With r²SCAN+rVV10, we obtain for Cs2ZnMn2Se4 [P42/nnm] a conventional cell volume of 515.9 Å³ and a number of atoms in the cell of 18.
Calculations on LaPtSb [F-43m] with PET-OMAD-S (machine-learned potential) yield a conventional cell volume of 311.5 Å³, a number of formula units Z of 4 and a volume per atom of 25.96 Å³.
Calculations on TiZrO4 [P4/nbm] with MACE-MPA-0 (machine-learned potential) yield a conventional cell volume of 131.3 Å³ and a number of formula units Z of 2.
With r²SCAN+rVV10, we obtain for LiGdHg30Se8S24 [Cm] a conventional cell volume (128 atoms) of 3360 Å³.
Calculations on LaOH [R-3m] with MACE-MPA-0 (machine-learned potential) yield a conventional cell volume (hexagonal axes) of 281.9 Å³, a number of formula units Z of 6 and a volume per atom of 15.66 Å³.
Calculations on ZnSb2O6 [P-31m] with N12 yield a conventional cell volume of 103.5 Å³, a number of formula units Z of 1 and a volume per atom of 11.50 Å³.
Calculations on TiSi3Ge4 [P-43m] with GFN1-xTB (tight binding) yield a conventional cell volume (Z = 1) of 190.9 Å³.
With r²SCAN, we obtain for Hf4C2BiTe [P-6m2] a conventional cell volume (Z = 1) of 142.7 Å³.